Calculated properties

SrNiIn3 (I4mm) / DFT (r2SCAN) / plasma frequency 5.08 eV / root mean square (RMS) electron velocity on the Fermi surface 6.74 ×10⁵ m/s / ρ0 × λ 13.6 ×10⁻¹⁶ Ω m² / minimum plasma frequency 5.02 eV / ωp,max 5.12 eV / ρ × λ (best axis) 13.0 ×10⁻¹⁶ Ω m²
NiPdZn4 (C2/m) / DFT (r2SCAN) / nickel electric field gradient (Vzz) -0.79 ×10²¹ V/m² / EFG asymmetry (Ni) 0.88 / absolute value of eQV_zz/h at the nickel nucleus 3.08 MHz / max. NQR freq. (Ni) 1.73 MHz / palladium electric field gradient (Vzz) -4.05 ×10²¹ V/m² / EFG asymmetry (Pd) 0.75
LiCoPO4 (C2/c) / r2SCAN+U and HSE06 / highest polar LO phonon frequency 1166 cm-1
C19H15BrN2O (P-1) / r2SCAN+rVV10 / density-of-states mass of conduction electrons 5.7 m_0 / conduction band effective density of states Nc at 300 K 3.4e+20 per cm³ / energy separation to the next conduction band 0.05 eV / effective mass (holes) 5.3 m_0 / hole density-of-states effective mass 4.7 m_0 / 300 K effective density of valence-band states NV 2.6e+20 per cm³